Simulation summary

orthorhombic CS3Th4 [Cmmm, #65] by r²SCAN => net magnetic moment μ 0.00 μ_B/atom
TiV4S8 [P63/mmc] by r²SCAN => net magnetic moment μ 0.02 μ_B/atom
PbMn2Cl6 [P-31m], +2% uniaxial strain along [0001] by r²SCAN => net magnetic moment μ 1.11 μ_B/atom
Sc4Co2Ni [R-3m] by r²SCAN => net magnetic moment μ 0.00 μ_B/atom